Computed values

Crystal  Space group  System  Method  Result
PdUGe(101) slab  Pnma  PdGe termination above U2PdGe  r²SCAN  local magnetic moment of the topmost U atoms 2.52 μ_B
Cr2Ag2GeS6(13-1) slab  C2/m  3 S termination above Ag2Cr2Ge  r²SCAN  local magnetic moment of the topmost Cr atoms 2.69 μ_B